{"formula": "monoclinic Cs3La2TbS6", "sg": "C2/m, no. 12", "xc": "DFT-HSE06", "remark": "4f levels left out", "calculated band gap [eV]": 3.22}
{"formula": "YbPdIn", "sg": "P-62m", "xc": "DFT-r2SCAN", "net magnetic moment μ [μB/atom]": 0.00}
{"formula": "triclinic CuTiPSe5", "sg": "P-1, no. 2", "case": "Br(Se) center, crystallographic site 2i, (x, y, z) = (0.06, 0.23, 0.53)", "xc": "r²SCAN+rVV10 with HSE06 band edges", "(+/0) thermodynamic transition level above the valence band edge [eV]": 0.27, "(+/0) thermodynamic transition level below the conduction band edge [eV]": 0.67}
{"formula": "orthorhombic Sr6GaSi2", "sg": "Immm, no. 71", "xc": "DFT-r2SCAN", "shear modulus μ [GPa]": 18.0, "E-modulus [GPa]": 43.5, "Poisson ratio": 0.21, "D_calc [g/cm^3]": 3.37, "bulk modulus −V(∂P/∂V) [GPa]": 24.8, "universal anisotropy index A^U": 0.20}
{"formula": "hexagonal Zr5Bi3S", "sg": "P63/mcm, no. 193", "xc": "DFT-r2SCAN", "ρλ figure of merit along the worst transport axis [×10⁻¹⁶ Ω m²]": 37.9}
{"formula": "GaICl", "sg": "C2/m", "xc": "r²SCAN+rVV10 shifted to the HSE06 gap", "static refractive index n(0)": 2.05, "high-frequency relative permittivity": 4.22, "refractive index at 589 nm": 2.15, "zero-frequency electronic birefringence Δn(0)": 0.210, "Δn(589 nm)": 0.264, "Abbe number": 14}
{"formula": "Rh3IrGe4", "sg": "Pm", "case": "(001) surface, ending in Ge over Rh, Rh, Ge, Ge and Rh", "xc": "DFT-r2SCAN", "work function φ [eV]": 4.48}
{"formula": "trigonal Ba3Y2MoO9", "sg": "P-3m1, no. 164", "xc": "DFT-r2SCAN", "shortest Mo–O bond length [Å]": 1.93, "shortest Y–O bond length [Å]": 2.15, "shortest Ba–O bond length [Å]": 2.90}
{"formula": "Mg2Ni21P6", "sg": "Fm-3m", "xc": "DFT-r2SCAN", "nickel 3d density of states at the Fermi energy per eV per nickel atom": 0.48, "phosphorus 3p density of states at the Fermi energy per eV per phosphorus atom": 0.16}
{"formula": "cubic zinc selenide (100)/tetragonal zinc phosphide (001) heterointerface", "xc": "r²SCAN+rVV10 with HSE06 band edges", "VBO (film relative to the substrate) [eV]": -0.695, "CBO (film relative to the substrate) [eV]": 0.475}
{"formula": "tetragonal Hf5Co2Au", "sg": "I4/mcm, no. 140", "case": "neutral Au(Co) center, pure-element reservoirs, 32-atom supercell", "xc": "SevenNet-l3i5 (machine-learned potential)", "formation energy [eV]": 0.23}
{"formula": "trigonal Y3Zr2N4", "sg": "P-3m1, no. 164", "xc": "r²SCAN+rVV10", "electron occupation of the 4d subshell per yttrium atom": 1.8, "yttrium 4d band centre (filled states only, Fermi level at zero) [eV]": -2.69, "electron occupation of the 4d subshell per zirconium atom": 2.3, "zirconium 4d band centre (filled states only, Fermi level at zero) [eV]": -3.93, "electron occupation of the 2p subshell per nitrogen atom": 4.1, "nitrogen 2p band centre (filled states only, Fermi level at zero) [eV]": -4.39}
{"formula": "Hf2PtSi2", "sg": "P4/mbm", "xc": "DFT-r2SCAN", "E_form [eV per atom]": -0.99}
{"formula": "monoclinic Ca2HfTiO6", "sg": "P21/c, no. 14", "case": "holes", "xc": "r²SCAN with spin–orbit coupling", "thermopower at 600 K for a doping level of 1e+18 cm⁻³ [μV K⁻¹]": 804, "thermopower at 600 K for a doping level of 1e+19 cm⁻³ [μV K⁻¹]": 606, "thermopower at 600 K for a doping level of 1e+20 cm⁻³ [μV K⁻¹]": 411, "thermopower at 600 K for a doping level of 1e+21 cm⁻³ [μV K⁻¹]": 234}
{"formula": "ZrVxMn1−xP (x = 0.5)", "sg": "Pnma, no. 62", "case": "random-alloy phase", "xc": "DFT-r2SCAN", "atomic volume [Å^3/atom]": 15.2}
{"formula": "orthorhombic Cs2RbUCl6", "sg": "Pmmn, no. 59", "xc": "r²SCAN+U", "electric field gradient (EFG) Vzz at cesium nuclei [×10²¹ V/m²]": -3.34, "(Vxx − Vyy)/Vzz at the Cs site": 0.65, "magnitude of e²qQ/h at the Cs site [MHz]": 0.277, "highest Cs NQR frequency [MHz]": 0.057, "electric field gradient (EFG) Vzz at rubidium nuclei [×10²¹ V/m²]": -2.69, "(Vxx − Vyy)/Vzz at the Rb site": 0.87}